{"compound": "YInAl2O6", "space_group": "No. 8", "method": "PBEsol", "unit cell volume [Å³]": 246.6, "number of formula units Z": 2}
{"compound": "Zr2GeBiTe2", "space_group": "No. 115", "method": "r2SCAN+D3(BJ)", "unit cell volume (6 atoms) [Å³]": 142.8}
{"compound": "rock-salt RbCl", "space_group": "Fm-3m", "method": "PET-OMat-S (machine-learned potential)", "unit cell volume [Å³]": 301.1, "number of formula units Z": 4}
{"compound": "LiAg3", "space_group": "Pm-3m", "method": "HSE06", "unit cell volume (4 atoms) [Å³]": 68.05, "volume per atom [Å³]": 17.01}
{"compound": "Heusler LiAg2In", "space_group": "Fm-3m", "method": "r2SCAN", "unit cell volume (16 atoms) [Å³]": 284.3, "volume per atom [Å³]": 17.77}
{"compound": "C2HO2NS2", "space_group": "No. 14", "method": "r2SCAN+D4", "unit cell volume [Å³]": 450.2, "number of formula units Z": 4}
{"compound": "Hf2TiTaO8", "space_group": "No. 10", "method": "SevenNet-l3i5 (machine-learned potential)", "unit cell volume [Å³]": 145.6, "number of atoms in the cell": 12}
{"compound": "Rb3LaBr6", "space_group": "R-3", "method": "LDA", "unit cell volume (hexagonal axes) [Å³]": 1194, "number of formula units Z": 3}